Computed values

| compound | symmetry | theory | result |
|---|---|---|---|
| Ge (germanium) | P4₃2₁2, #96 | GFN1-xTB (tight binding) | unit cell volume (12 atoms) 268.6 Å³ |
| VLuNaO₄ | I4mm, #107 | PET-OMat-S (machine-learned potential) | unit cell volume (Z = 2) 166.1 Å³ |
| ZnReO3 | R32 | DFT (r2SCAN) | volume of the unit cell (hexagonal axes, 30 atoms) 321.6 Å³; volume per atom 10.72 Å³ |
| Cd₄SeSTe₂ | Pm, #6 | DFT-PBEsol | cell volume V 242.4 Å³; number of atoms in the cell 8 |